DFT (PBEsol) gives AgPd<sub>2</sub>W [P4/mmm] a unit cell volume (Z = 1) of 60.75 Å³ and a volume per atom of 15.19 Å³.

DFT (PBE) predicts that Cu has a unit-cell volume of 47.96 Å³ and a number of atoms in the cell of 4.

r2SCAN+rVV10 predicts that AlCoBi<sub>2</sub>O<sub>6</sub> [R3] has a cell volume (hexagonal axes) of 327.0 Å³, a number of atoms in the cell of 30 and a volume per atom of 10.90 Å³.

r2SCAN meta-GGA gives hcp Co a volume of the conventional unit cell (2 atoms) of 21.27 Å³.

MS1 predicts that PdCu<sub>2</sub>Ti [P4/mmm] has a unit cell volume of 54.48 Å³, a number of atoms in the cell of 4 and a volume per atom of 13.62 Å³.

r2SCAN meta-GGA gives Cr<sub>5</sub>CuS<sub>8</sub> [I-4m2] a conventional cell volume (Z = 2) of 492.2 Å³.

SevenNet-0 (machine-learned potential) gives WLuN<sub>3</sub> [R3c] a conventional cell volume (hexagonal axes, 30 atoms) of 371.8 Å³.

r2SCAN meta-GGA gives FeB [Cmcm] a conventional cell volume (Z = 4) of 64.48 Å³.

r2SCAN meta-GGA gives InY<sub>4</sub>N<sub>5</sub> [R3m] a unit cell volume (hexagonal axes) of 453.9 Å³, a number of formula units Z of 3 and a volume per atom of 15.13 Å³.

DFT (PBE) gives SiSn [P6<sub>3</sub>mc] a unit cell volume of 111.5 Å³, a number of formula units Z of 2 and a volume per atom of 27.88 Å³.

r2SCAN meta-GGA predicts that BiSc<sub>7</sub>O<sub>4</sub>Se<sub>8</sub> [I4mm] has a volume of the unit cell (40 atoms) of 793.0 Å³.

LAK predicts that Ta<sub>4</sub>CN<sub>3</sub> [Cmmm] has a unit-cell volume (Z = 2) of 178.0 Å³.

MACE-MPA-0 (machine-learned potential) predicts that cubic CdS [F-43m] has a unit cell volume (8 atoms) of 210.4 Å³.

r2SCAN meta-GGA predicts that inverse spinel SnMg<sub>2</sub>O<sub>4</sub> [Imma] has a unit cell volume (Z = 4) of 322.0 Å³.

DFT-LDA predicts that CFN [I4mm] has a volume of the unit cell of 85.81 Å³, a number of formula units Z of 2 and a volume per atom of 14.30 Å³.

DFT (PBE) predicts that CsInHf2O6 [P4/mmm] has a cell volume V (10 atoms) of 142.7 Å³.

r2SCAN meta-GGA predicts that AuBaSb [I4<sub>1</sub>md] has a cell volume (Z = 4) of 376.0 Å³.

rev-vdW-DF2 predicts that Pt3NiS8 [R-3m] has a volume of the unit cell (hexagonal axes) of 691.8 Å³ and a number of formula units Z of 3.

MEAM (force field) gives NiCoFe<sub>2</sub> [P4/mmm] a unit cell volume of 46.23 Å³ and a number of atoms in the cell of 4.

RPBE predicts that Th2Se5 [Pbcn] has a unit cell volume (28 atoms) of 709.2 Å³.

RPBE predicts that GdFeO3 [Pnma] has a unit cell volume of 241.0 Å³, a number of formula units Z of 4 and a volume per atom of 12.05 Å³.

r2SCAN meta-GGA predicts that Ru2IrO6 [P321] has a cell volume of 281.1 Å³ and a number of formula units Z of 3.

TM predicts that Ti4Pt4SnSi3 [P-43m] has a volume of the unit cell of 208.3 Å³, a number of atoms in the cell of 12 and a volume per atom of 17.35 Å³.

PBEsol+D3 predicts that Mg4TeSe3 [P-43m] has a unit-cell volume of 220.7 Å³, a number of atoms in the cell of 8 and a volume per atom of 27.59 Å³.

DFT (PBEsol) predicts that ordered Cd<sub>0.75</sub>Hg<sub>0.25</sub>Se<sub>0.25</sub>S<sub>0.75</sub> [Amm2] has a volume of the conventional unit cell of 413.1 Å³ and a number of atoms in the cell of 16.

r2SCAN meta-GGA predicts that SnZnO<sub>3</sub> [Amm2] has a conventional cell volume of 165.0 Å³ and a number of atoms in the cell of 10.

PET-MAD-S 1.6 (machine-learned potential) gives ZrTiZnGa [I-4m2] a unit cell volume of 135.3 Å³, a number of formula units Z of 2 and a volume per atom of 16.92 Å³.

vdW-DF-C09 predicts that AlLi<sub>2</sub>BaS<sub>4</sub> [I222] has a cell volume of 351.7 Å³, a number of formula units Z of 2 and a volume per atom of 21.98 Å³.

DFT (PBE) gives SnIn<sub>5</sub> [R32] a cell volume (hexagonal axes) of 499.8 Å³ and a number of atoms in the cell of 18.

DFT (PBEsol) gives Mg<sub>3</sub>S<sub>2</sub> [R32] a conventional cell volume (hexagonal axes) of 309.8 Å³ and a number of atoms in the cell of 15.

MACE-MPA-0 (machine-learned potential) gives GaNi<sub>6</sub>Ti [P4/mmm] a unit-cell volume of 93.05 Å³ and a number of formula units Z of 1.

PET-OMAD-S+D3(BJ) (machine-learned potential) gives In<sub>3</sub>Al<sub>5</sub>P<sub>4</sub>As<sub>4</sub> [P1] a cell volume V of 363.9 Å³, a number of formula units Z of 1 and a volume per atom of 22.74 Å³.